[HSE06] MgUF6 [Fm-3m, no. 225]: computed least direct gap = 3.61 eV
[MACE-MPA-0 (machine-learned potential)] La4InGaN2 [P-6m2, no. 187] (remark: without LO-TO splitting): highest zone-center phonon frequency = 209 cm⁻¹
[r2SCAN shifted to the HSE06 gap] BiAuO3 [Pbcm, no. 57]: refractive index at long wavelengths = 2.53, electronic permittivity = 6.42, refractive index at 589 nm = 2.73, birefringence at long wavelengths = 0.318, birefringence at 589 nm = 0.452, onset of direct absorption at 1 per μm = 2.26 eV
[r2SCAN] La2NiPtP2 [P-6m2, no. 187]: states at the Fermi level = 0.33 per eV per atom